With r2SCAN+rVV10 and r2SCAN, we obtain for Ca2ZnSb2 (space group Cmc21) a largest longitudinal e of 1.38 C/m², a largest longitudinal d of 65.7 pC/N, a largest shear d of 71.9 pC/N, a size of hydrostatic d of 28.7 pC/N, a largest longitudinal g of 225 mV m/N and a largest thickness coupling k2 of 22.2 %.
Calculations on Sr2Nb2O7 (space group Cmc21) with DFT (r2SCAN) yield a largest longitudinal e of 2.90 C/m², a largest longitudinal d of 24.2 pC/N, a largest shear d of 28.3 pC/N, a size of hydrostatic d of 6.8 pC/N, a largest longitudinal g of 61.4 mV m/N and a largest thickness coupling k2 of 12.4 %.
With r2SCAN+U and HSE06, we obtain for F7 Mn1 Sc1 (space group P21) a largest longitudinal e of 0.12 C/m², a largest longitudinal d of 0.6 pC/N, a largest shear d of 2.3 pC/N, a size of hydrostatic d of 0.7 pC/N, a largest longitudinal g of 7.0 mV m/N and a largest thickness coupling k2 of 0.3 %.
With DFT (r2SCAN), we obtain for Al14 Mg3 O24 (space group Cm) a largest longitudinal e of 0.23 C/m², a largest longitudinal d of 0.7 pC/N, a largest shear d of 1.2 pC/N, a size of hydrostatic d of 0.4 pC/N, a largest longitudinal g of 9.8 mV m/N and a largest thickness coupling k2 of 0.2 %.
With r2SCAN+rVV10 and r2SCAN, we obtain for BiInSe3 (space group R3m) a largest longitudinal e of 2.29 C/m², a largest longitudinal d of 76.3 pC/N, a largest shear d of 147 pC/N, a size of hydrostatic d of 10.4 pC/N, a largest longitudinal g of 133 mV m/N and a largest thickness coupling k2 of 17.2 %.
With DFT (r2SCAN), we obtain for CdAl4As4S (space group R3m) a largest longitudinal e of 0.12 C/m², a largest longitudinal d of 0.8 pC/N, a largest shear d of 1.0 pC/N, a size of hydrostatic d of 0.7 pC/N, a largest longitudinal g of 9.2 mV m/N and a largest thickness coupling k2 of 0.1 %.
With r2SCAN and HSE06, we obtain for Al1 B12 C2 (space group Cm) a largest longitudinal e of 0.86 C/m², a largest longitudinal d of 2.5 pC/N, a largest shear d of 5.4 pC/N, a size of hydrostatic d of 0.8 pC/N, a largest longitudinal g of 18.2 mV m/N and a largest thickness coupling k2 of 1.3 %.
With DFT (r2SCAN), we obtain for half-Heusler TiCoAs a largest longitudinal e of 0.77 C/m², a largest longitudinal d of 3.7 pC/N, a largest shear d of 6.5 pC/N, a size of hydrostatic d of 0.0 pC/N, a largest longitudinal g of 14.8 mV m/N and a largest thickness coupling k2 of 0.7 %.
Calculations on Sr2MgGe2O7 (space group P-421m) with DFT (r2SCAN) yield a largest longitudinal e of 0.07 C/m², a largest longitudinal d of 1.3 pC/N, a largest shear d of 4.1 pC/N, a size of hydrostatic d of 0.0 pC/N, a largest longitudinal g of 16.2 mV m/N and a largest thickness coupling k2 of 0.0 %.